{"compound": "chalcopyrite CuGaTe2", "method": "r2SCAN", "remark": "no self-trapped carrier was found", "hole self-trapping energy [eV]": 0.00}
{"compound": "BeSiN2", "space_group": "Pca21", "method": "r2SCAN", "hole self-trapping energy [eV]": 0.25, "depth of the self-trapped hole's level [eV]": 1.40}